r2SCAN meta-GGA run on TaNb6W (space group P4/mmm) finished: real relative permittivity (n² − k²) at 633 nm = -1.2, imaginary part of the dielectric constant at a wavelength of 633 nm = 20
r2SCAN+U run on CsFe3(SeO3)2F6 (space group P-3m1) finished: distance between the nearest selenium and oxygen atoms = 1.71 angstrom, distance between the nearest iron and fluorine atoms = 1.94 angstrom, distance between the nearest iron and oxygen atoms = 1.96 angstrom, distance between the nearest cesium and oxygen atoms = 3.34 angstrom
r2SCAN+rVV10 shifted to the HSE06 gap run on RbUI6 (space group C2/m) finished: static refractive index n(0) = 2.22, ε_∞ = 4.91, n(589 nm) = 2.71, Δn (long-wavelength limit) = 0.042, Δn(589 nm) = 0.544, photon energy at which the direct absorption coefficient reaches 1 μm⁻¹ = 1.80 eV
HSE12s run on A15 V3Ge (space group Pm-3n) finished: DOS within ~0.2 eV of E_F = 1.018 states/eV per atom
r2SCAN meta-GGA run on Ge5Te6 (space group Cc), (110) surface finished: E_surf = 0.2 J/m2
r2SCAN meta-GGA run on paralammerite (copper(II) arsenate) finished: electron effective mass along the c axis = 2.3 mₑ, m_e* along b = 4.0 mₑ
r2SCAN meta-GGA run on Na3La2(BO3)3 (space group Amm2) finished: static relative permittivity = 12
r2SCAN meta-GGA run on TiCoBi (space group F-43m) (remark: signs depend on the cell's orientation) finished: electronic part of the linear electro-optic coefficient r41 = 0.16 pm/V